Within r2SCAN, Sb in place of Si at the interface of Y3Si5(0001) on Si(111) (0.65×10¹⁴ per cm²) (remark: the Fermi level reaches a band edge; an idealized interface; this method failed its lab check) is found to have a change in the conduction-band Schottky barrier with dopant segregation (doped − undoped) of -0.05 eV.
Sb-doped MoSi2(110)/Si(111) interface (Sb on Si site) (sheet concentration of 0.49×10¹⁴ atoms/cm²) was studied in r2SCAN (remark: an idealized interface; this method failed its lab check), where its change in the conduction-band Schottky barrier with dopant segregation (doped − undoped) equals -0.06 eV.
P impurity at the As site of the TiN(001)/In0.5Ga0.5As(001) heterointerface (sheet concentration of 0.72×10¹⁴ atoms/cm²) was studied in r2SCAN (remark: the Fermi level reaches a band edge; an idealized interface; this method failed its lab check on Si and Ge), where its change in the conduction-band Schottky barrier with dopant segregation (doped − undoped) equals 0.01 eV.
Ga_Si at the Pt2Si(001)/Si(001) interface (sheet concentration of 1.69×10¹⁴ atoms/cm²) was studied in r2SCAN (remark: another sort of site lies lower; an idealized interface; this method failed its lab check), where its change in the conduction-band Schottky barrier with dopant segregation (doped − undoped) equals 0.13 eV.
Mg_Ga at the HfN(111)/GaN(0001) interface (sheet concentration of 2.85×10¹⁴ atoms/cm²) was studied in r2SCAN (remark: another sort of site lies lower; a lone dopant may differ; an idealized interface; this method failed its lab check on Si and Ge), where its change in the conduction-band Schottky barrier with dopant segregation (doped − undoped) equals 1.14 eV.
As-doped MoSi2(110)/Si(111) interface (As on Si site) (sheet concentration of 0.49×10¹⁴ atoms/cm²) was studied in r2SCAN (remark: an idealized interface; this method failed its lab check), where its change in the conduction-band Schottky barrier with dopant segregation (doped − undoped) equals -0.06 eV.
Within r2SCAN, Bi-for-Si substitution at the C49-TiSi2(010)//Si(001) interface (sheet concentration of 0.84×10¹⁴ atoms/cm²) (remark: an idealized interface; this method failed its lab check) is found to have a change in the conduction-band Schottky barrier with dopant segregation (doped − undoped) of 0.04 eV.
Within HSE06, C-for-Si substitution at the C49-TiSi2(021)//Si(110) interface (sheet concentration of 1.19×10¹⁴ atoms/cm²) (remark: an idealized interface; the same calculation in r2SCAN failed its lab check) is found to have a change in the conduction-band Schottky barrier with dopant segregation (doped − undoped) of 0.00 eV.